Computed values

formula  space group  system  method  result
AlGa3N4  Pm  Sb on the Al site (SbAl)  the study of a defect in HSE06 (with r2SCAN's lattice and size correction)  defect's donor level by HSE06, below the conduction-band bottom 0.95 eV; defect's deepest level by HSE06, from the nearer band edge 1.02 eV
CdSe4Zn3  I-42m  Se vacancy defect (VSe)  the study of a defect in HSE06 (with r2SCAN+rVV10's lattice and size correction)  defect's donor level by HSE06, below the conduction-band bottom 1.00 eV; distance of the anion vacancy's deepest level from a band edge, by HSE06 1.00 eV
O19Sr7W4  C2/m  Sb on the W site (SbW)  the study of a defect in HSE06 (with r2SCAN's lattice and size correction)  defect's donor level by HSE06, below the conduction-band bottom 3.47 eV; defect's acceptor level by HSE06, above the valence-band top 0.94 eV; defect's deepest level by HSE06, from the nearer band edge 0.94 eV
wolframite-type MgMoO4  -  Y on the Mg site (YMg)  the study of a defect in HSE06 (with r2SCAN's lattice and size correction)  defect's donor level by HSE06, below the conduction-band bottom 0.59 eV; defect's deepest level by HSE06, from the nearer band edge 0.59 eV
ClMoSe  F-43m  interstitial H atom (H_i)  the study of a defect in HSE06 (with r2SCAN+rVV10's lattice and size correction)  defect's donor level by HSE06, below the conduction-band bottom 0.75 eV; defect's acceptor level by HSE06, above the valence-band top 0.92 eV; defect's deepest level by HSE06, from the nearer band edge 0.75 eV; formation energy of interstitial H⁺ at the valence-band top, from H2 gas, by HSE06 1.36 eV